DFT results

Formula; Space group; Case; Functional; Result; experiment
K2Mg(SeO3)2; R-3m; -; r2SCAN; "vib. free energy (50 K) 60 meV/atom; vib. free energy (100 K) 57 meV/atom; vib. free energy (200 K) 45 meV/atom; vib. free energy (298 K) 24 meV/atom; vib. free energy (600 K) -78 meV/atom; vib. free energy (1000 K) -268 meV/atom"; -
B1 YN; -; +2% [001] uniaxial strain; PBE0; calculated E_gap 1.7 eV; unstrained YN (Fm-3m): band gap 1.5 eV
Y3Pt7Si4; C2/m; -; r2SCAN; "ε″ (interband, 3 eV) 14; ε″ (interband, 5 eV) 7.9"; -
MgPdTe; F-43m; -; r2SCAN; bulk elastic modulus 83 GPa; -